Er5(BO3)2F9 (C2/c) by DFT-r2SCAN => shear elastic modulus 63.3 GPa, Young modulus 165 GPa, Poisson's ratio (μ) 0.30, density 7.69 g/cm^3, bulk modulus 133 GPa, A_U 0.53